With r2SCAN+rVV10, we obtain for orthorhombic Mn$_{12}$F$_{23}$ in Imm2, no. 44 a net magnetic moment of 1.00 μB/formula unit.
With r2SCAN+rVV10, we obtain for triclinic RbSc$_{13}$Hf$_6$S$_{32}$ in P$\bar{1}$, no. 2 a net magnetic moment of 0.00 μB/formula unit.
With DFT-r2SCAN, we obtain for tetragonal CaAl$_2$HfO$_6$ in P4/mmm, no. 123 a net magnetic moment of 0.00 μB/formula unit.
With r2SCAN+rVV10, we obtain for tetragonal Ba$_3$InS$_4$Cl in I4/mcm, no. 140 a net magnetic moment of 0.00 μB/formula unit.
With DFT-r2SCAN, we obtain for trigonal Nb$_4$Mn$_6$AuGa in P$\bar{3}$m1, no. 164 a net magnetic moment of 0.00 μB/formula unit.
With DFT-PBEsol, we obtain for NaTlS2 in I-42d a net magnetic moment of 0.00 μB/formula unit.
Calculations on trigonal Fe$_4$Co$_5$Ge$_3$ in P3m1, no. 156 with DFT-r2SCAN yield a net magnetic moment of 17.01 μB/formula unit.
With PBE+U, we obtain for Gd3Si2O8Cl in C2/c (remark: another spin order may be lower) a net magnetic moment of 21.0 μB/formula unit.